Simulation summary

## K2VTe3O12 in R-3m
r2SCAN+rVV10 results
remark: the magnetic order is undecided
net magnetization: 0.06 μB/atom

## Tl3SrGa3I8 in R-3m
r2SCAN+rVV10 results
n(Tl 6s) per atom summed over filled states: 2.0
thallium 6s band centre (filled states only, valence band top at zero): -4.72 eV
n(Tl 6p) per atom summed over filled states: 1.0
n(Ga 4s) per atom summed over filled states: 2.0
gallium 4s band centre (filled states only, valence band top at zero): -3.72 eV
n(Ga 4p) per atom summed over filled states: 1.1

## LaNi4As3 in P4/mmm
r2SCAN meta-GGA results
average atomic basin volume of lanthanum from Bader analysis: 21.2 Å3
average atomic basin volume of nickel from Bader analysis: 12.5 Å3
average atomic basin volume of arsenic from Bader analysis: 18.8 Å3

## Sr4PdZn in C2/c
r2SCAN meta-GGA results
stiffness coefficient c46: 1.6 GPa

## V2Si2O7 in Fd-3m
r2SCAN+U results
valence band effective density of states Nv at 300 K: 3.8e+20 cm^-3
spacing between the uppermost valence band and the next one of like spin: 0.00 eV
depth of the opposite-spin valence-band top below the VBM: 1.28 eV

## W2Co3Rh3 in Pm
r2SCAN meta-GGA results
logarithmic volume derivative of the magnetic moment: 2.07
hydrostatic bulk modulus: 265 GPa

## NaBi2 in P4/nmm
r2SCAN+rVV10 results
theoretical density: 6.62 g/cm^3
cohesion energy: 2.18 eV/atom
N(EF): 0.309 per eV per atom

## Y2IrCu3Ge4 in P-4m2
r2SCAN meta-GGA results
optical dielectric constant (real part, 633 nm): -3.8
imaginary relative permittivity (2nk) at 633 nm: 16